compound; space group; case; method; remark; result
amorphous Ti60Ta40 oxide; -; -; r2SCAN+rVV10; "a learned potential made the glass; this method failed its lab check; its conductivities tend to be low"; "harmonic Allen-Feldman heat conductivity at 300 K 0.865 W/m-K; thermal diffusivity coefficient at 300 K 0.357 mm²/s"
NiGa7Si8O28; P1; -; PBE0; the magnetic order is undecided; "max. atomic moment 2.08 μ_B; saturation magnetization 0.07 T"
Pnma Sb₂Se₃(100) on top of I4̄2d CuInSe₂(110); -; -; r2SCAN+rVV10; -; "W_sep 0.288 J m⁻²; shortest interatomic distance across the interface 2.54 Å; interface dipole potential -0.677 eV"
intermetallic SrMg₂AuSn; I4mm, #107; -; r2SCAN meta-GGA; -; "Sr-site V_zz 4.33 ×10²¹ V/m²; EFG asymmetry parameter η at the Sr site 0.00; magnitude of e²qQ/h at the Sr site 31.9 MHz; highest zero-field quadrupole resonance frequency of the Sr nuclei 5.32 MHz; EFG asymmetry parameter η at the Mg site 0.97"
InB₂N₂P; P3m1, #156; -; HSE06 hybrid DFT; doubtful: it includes the strain energy of another functional's geometry; formation energy per atom 0.02 eV/atom
calcium cobalt oxide (CaCo₅O₁₀); Cc, #9; -; r2SCAN+U; -; net magnetic moment μ 0.00 μB/atom
Y2HfAu6; C2/m; -; r2SCAN meta-GGA; -; "Y-site V_zz 2.32 ×10²¹ V/m²; EFG asymmetry parameter η at the Y site 0.56"
SrBaGeS₄; P2₁/m, #11; -; rev-vdW-DF2; doubtful: it includes the strain energy of another functional's geometry; formation energy per atom -1.59 eV/atom
cesium aluminum bromide (CsAlBr₄); Pnma, #62; free holes; r2SCAN with spin–orbit coupling; -; "highest power factor normalised by the relaxation time at 300 K 6.2 ×10¹⁰ W/(m K² s); highest power factor normalised by the relaxation time at 600 K 8.0 ×10¹⁰ W/(m K² s); highest power factor normalised by the relaxation time at 900 K 8.5 ×10¹⁰ W/(m K² s)"
cesium chromium bromide (Cs₃CrBr₆); P2₁/c, #14; -; r2SCAN+U+rVV10 shifted to the HSE06 gap; -; "static refractive index n(0) 1.78; optical dielectric constant 3.17; optical constant n at 589 nm 1.83; optical birefringence (λ → ∞) 0.010; birefringence at 589 nm 0.012; Abbe number V_d 18"
vanadium molybdenum manganese boride (V₂MoMnB₄); Pmm2, #25; -; r2SCAN meta-GGA; -; bulk modulus 268 GPa
titanium chromium carbide (Ti₂Cr₂C₃); C2/m, #12; -; r2SCAN with spin–orbit coupling; -; "MAE density 0.12 MJ/m³; MAE 0.029 meV per magnetic atom"
yttrium hafnium oxide (Y₂HfO₅); Cmcm, #63; -; r2SCAN meta-GGA; -; V/N 15.5 A^3/atom
Pnma Ni2Si(101) on Immm CsO(010); -; -; r2SCAN+rVV10; -; "shortest interatomic distance across the interface 1.63 Å; interface dipole potential 2.48 eV"
strontium rhodium silver phosphide (SrRhAgP); P4/nmm, #129; -; r2SCAN meta-GGA; -; "unscreened plasma energy of the conduction electrons 4.12 eV; minimum Drude plasma frequency over polarization directions 2.25 eV; first (lowest) plasmon energy 11.87 eV; quasi-static Q_LSPR (−ε_1/ε_2) at 633 nm 0.55; total solar absorptance of an opaque surface 44 %; luminous transmittance of a 10 nm thick film 45 %"
Ru4Si3; Pnma; (001) surface, ending in RuSi over RuSi and Ru; r2SCAN meta-GGA; -; mean in-plane tensile surface stress 2.5 N/m
calcium mercury oxide (CaHgO₂); R3̄m, #166; -; r2SCAN meta-GGA; -; "D_calc 6.57 g/cc; energy relative to competing phases -111 meV per atom; atomisation energy per atom 3.97 eV/atom"
C₁₄H₁₆N₂O₄; Pc, #7; -; r2SCAN with spin–orbit coupling; -; "spin-splitting energy ΔE (VB) 0.00 meV; conduction-electron spin splitting 0.00 meV"
BaCu2Sn; R-3m; on the lattice of BaAu2Sn; r2SCAN meta-GGA; -; ρ(300 K) 45.9 μΩ-cm
Pb₂CuP₂O₈; C2/m, #12; -; r2SCAN meta-GGA; -; "effective hole mass parallel to b 5.4 m_e; effective hole mass parallel to a 5.9 m_e"
Ba2YF7; C2/c; -; r2SCAN meta-GGA; -; non-SOC r2SCAN band gap 7.90 eV
intermetallic MgPd₁₄In; P4/mmm, #123; -; r2SCAN meta-GGA; -; "absorption cross section per unit volume of a small sphere in water from 400 to 700 nm 18 μm²/μm³; absorption cross section per unit volume of a small sphere in water from 700 to 1350 nm 3.6 μm²/μm³"
VMoPt2; Cmmm; -; r2SCAN meta-GGA; -; "V-site V_zz 0.47 ×10²¹ V/m²; magnitude of e²qQ/h at the V site 0.593 MHz; highest zero-field quadrupole resonance frequency of the V nuclei 0.119 MHz"
Nb₂TiSe₂S₄; R3m, #160; -; r2SCAN+rVV10; -; "Ti-3d N(E_F) per eV per Ti atom 0.036; Nb-4d N(E_F) per eV per Nb atom 1.10; Se-4p N(E_F) per eV per Se atom 0.018; S-3p N(E_F) per eV per S atom 0.13"